Calculated properties

formula & space group & case & theory & remark & result & observed \\
\hline
C$_{8}$H$_{9}$NO & P$\bar{1}$ & - & r2SCAN+rVV10 & - & EFG V$_{zz}$ (O) -14.0 ×10²¹ V/m²; η of the EFG at O 0.36; size of the O NMR quadrupolar coupling C$_{Q}$ 8.66 MHz; highest-frequency O NQR line 2.54 MHz; EFG V$_{zz}$ (N) -5.78 ×10²¹ V/m²; η of the EFG at N 0.51 & - \\
Fr$_{2}$SnAs$_{2}$ & Ibam & - & r2SCAN+rVV10 & - & E above hull 0.0 meV per atom; density 5.83 g cm⁻³; DFT+SOC formation energy -0.551 eV/atom & - \\
PtSO$_{4}$ & P4$_{2}$/m & - & DFT (r2SCAN) & - & average second-order on-site IFC of Pt atoms 398 N/m; average second-order on-site IFC of S atoms 1131 N/m; average second-order on-site IFC of O atoms 384 N/m & - \\
CoAl$_{2}$O$_{4}$ spinel & - & absolute temperature 300 K & r2SCAN+U & - & frequency at 50% cumulative lattice thermal conductivity for 100 nm grains 142 cm-1; frequency at 90% cumulative lattice thermal conductivity for 100 nm grains 363 cm-1 & - \\
BaMg$_{2}$InGe & I4mm & - & DFT (r2SCAN) & - & elastic constant C$_{11}$ 78.6 GPa; elastic constant C$_{12}$ 24.6 GPa; elastic constant C$_{13}$ 25.6 GPa; elastic constant C$_{33}$ 74.7 GPa; elastic constant C$_{44}$ 42.4 GPa; elastic constant C$_{66}$ 31.8 GPa & - \\
Pb2BiI & R-3m & - & PET-OMAD-S (machine-learned potential) & - & lowest ω$_{opt}$(Γ) (< 0 if imaginary) 37.84 cm-1 & - \\
RuO$_{2}$ & P4$_{2}$/mnm & NSP calculation & DFT (r2SCAN) & - & density 7.09 g cm⁻³; atomization energy per atom 5.18 eV/atom; density of states at the Fermi energy 0.486 per eV per atom & RuO2 (P42/mnm): cohesive energy = 5.02 eV per atom (heats of formation); RuO2 (rutile, P42/mnm): density = 6.97 g/cm³ \\
Ag$_{2}$SnTe$_{2}$ & Pm & - & r2SCAN+rVV10 & - & average volume of silver atoms by Bader partitioning 21.2 Å³; average volume of tin atoms by Bader partitioning 27.7 Å³; average volume of tellurium atoms by Bader partitioning 34.4 Å³ & - \\
Nb$_{2}$Co$_{3}$NiSi$_{4}$ & C222 & - & DFT (r2SCAN) & - & volume 12.6 Å^3/atom & - \\
SrHf$_{2}$H$_{6}$ & P4/nmm & - & DFT (r2SCAN) & - & magnetic moment 0.04 μB per atom & - \\
ordered In$_{0.8}$Ga$_{0.2}$Sb & Imm2 & (001)-plane biaxial strain: -2.4% & DFT (r2SCAN) & - & lowest ω$_{opt}$(Γ) (< 0 if imaginary) 34.91 cm-1 & - \\
Sr$_{4}$RhNbO$_{8}$ & Cmmm & - & r2SCAN + SOC & - & Seebeck coefficient α at 900 K without doping -826 uV/K & - \\
Cs$_{2}$CuF$_{4}$ & Cmce & - & DFT (r2SCAN) & without LO-TO splitting & ω$_{max}$(Γ) 450 cm-1 & - \\
Y$_{8}$CAs$_{3}$Te$_{4}$ & R$\bar{3}$m & - & r2SCAN+rVV10 & metallic, and in good metals electrons carry most of the heat & ratio of bulk to shear moduli (K/G) 1.53; compressional wave velocity 4.99 km/s; sound velocity v$_{T}$ (shear mode) 2.95 km/s; mean sound velocity v$_{m}$ 3.27 km/s; Debye temperature 330 K; theoretical minimum κ$_{L}$ 0.70 W m⁻¹ K⁻¹ & - \\
HfRh$_{2}$ & Pnma & - & DFT (r2SCAN) & - & N(E$_{F}$) with SOC 0.55 per eV per atom; cohesive energy E$_{c}$ including the spin-orbit interaction 6.39 eV/atom & - \\
AgBO$_{2}$ & Cc & - & G0W0+BSE & - & binding energy of the lowest zero-momentum exciton 0.622 eV; refractive index at 589 nm including excitonic effects 1.907 & - \\
PdNi3Si4 & Amm2 & -2% biaxial strain in the (100) plane & DFT-PBEsol & - & volume 11.8 Å^3/atom & - \\
Cu2CdGeSe2S2 & C2 & Co on Cu's site & r2SCAN with HSE06 band edges & further charges may be stable & transition level ε(1+/0) measured from the VBM 0.90 eV; donor ionization energy (1+/0) 0.30 eV & - \\
Sc$_{3}$Fe$_{2}$Ge$_{3}$ & Cmcm & - & DFT (r2SCAN) & - & elastic shear modulus 56.1 GPa; E-modulus 142 GPa; transverse contraction ratio 0.27; density 5.65 g cm⁻³; bulk modulus 100 GPa; universal anisotropy index A^U 1.5 & - \\
crystalline VN/a-HfO$_{2}$ stack, interfacial oxygen 2 nm⁻² & - & - & r2SCAN with HSE06 band edges & a learned potential made the glass; doubtful & Φ$_{Bp}$ 3.238 eV & - \\
MnAl$_{4}$ & I4/m & - & PBEsol+DMFT & - & max. long-lived d moment (PM state) 1.434 μB; maximum instantaneous local moment of a d shell 2.313 μB; quasiparticle mass renormalisation 2.955 & - \\
Tb on AlN(0001) & - & - & r2SCAN with HSE06 band edges & this method failed its lab check; 4f levels left out & Φ$_{Bn}$ 1.36 eV; Φ$_{Bp}$ 4.25 eV & - \\
InGaAs2 & P-4m2 & on the lattice of InGaSb2 & HSE03 & - & theoretical energy gap 0.00 eV & unstrained Ga0.5In0.5As (alloy, F-43m): band gap = 0.75 eV \\
velikite (Cu$_{2}$HgSnS$_{4}$) & - & electrons as charge carriers & r2SCAN + SOC & The undoped crystal's own electrons and holes change the coefficient by 10 μV/K or more up to 10¹⁸ per cm³ at 300 K, up to 10¹⁹ at 600 K and up to 10¹⁹ at 900 K, and the second set's often at heavier doping and lower temperature too. Those values hang on the gap, and on giving electrons and holes the same relaxation time. r2SCAN usually makes a gap too narrow. HSE06 gives these bands a gap of 0.70 eV & max. power factor/τ (T = 300 K) 0.84 ×10¹⁰ W/(m K² s); max. power factor/τ (T = 600 K) 4.7 ×10¹⁰ W/(m K² s); max. power factor/τ (T = 900 K) 12 ×10¹⁰ W/(m K² s) & - \\
La$_{2}$MgAg$_{3}$In$_{4}$ & P$\bar{4}$m2 & - & DFT (r2SCAN) & - & imaginary dielectric function ε$_{2}$ (interband only) at 0.5 eV 53; imaginary dielectric function ε$_{2}$ (interband only) at 0.75 eV 37; imaginary dielectric function ε$_{2}$ (interband only) at 1 eV 24; imaginary dielectric function ε$_{2}$ (interband only) at 1.25 eV 18; imaginary dielectric function ε$_{2}$ (interband only) at 1.5 eV 20; imaginary dielectric function ε$_{2}$ (interband only) at 2 eV 13 & - \\
ThCr2Si2-type TlCo$_{2}$Se$_{2}$ & - & - & DFT (r2SCAN) & - & EFG V$_{zz}$ (Se) 7.26 ×10²¹ V/m²; η of the EFG at Se 0.77 & - \\
NbCaN₂ & R3̄m, rhombohedral & - & DFT (r2SCAN) & - & plasma frequency 4.99 eV; √⟨v_F²⟩ 5.39 ×10⁵ m/s; resistivity–mean free path product (ρλ) 11.2 ×10⁻¹⁶ Ω m²; minimum unscreened plasma frequency 3.66 eV; maximum plasma energy ħω_p 5.54 eV; ρλ product along the best axis 9.21 ×10⁻¹⁶ Ω m² & - \\
Na4AuCl3 & Pm-3m & - & hybrid DFT (HSE06) & - & theoretical direct gap E$_{g}$,dir 4.201 eV & - \\
MgAl2Se2S2 & P2 & - & PET-MAD-S 1.6+D3(BJ) (machine-learned potential) & - & incompressibility 50 GPa & - \\
ordered Hf$_{0.5}$Zr$_{0.5}$IrCoPb & P$\bar{4}$m2 & - & DFT-PBEsol & - & volume 16.7 Å^3/atom & - \\
K$_{2}$UPuTe$_{4}$ & P2/m & - & r2SCAN+rVV10 & - & magnetic moment 1.00 μB per atom & - \\
Li$_{2}$Mg$_{2}$SbBi & P4mm & - & PET-OMat-S (machine-learned potential) & - & C44 8.15 GPa; VRH Poisson's ratio 0.305; polycrystalline P-wave velocity 2.994 km/s; transverse sound velocity v$_{t}$ of the polycrystalline aggregate 1.587 km/s; θ$_{D}$ from elastic constants 180.4 K & - \\